Y-Ag-Ga compound Y6Ag5Ga (Cmmm, #65) / r2SCAN / ρ × λ (worst axis): 23.3 ×10⁻¹⁶ Ω m²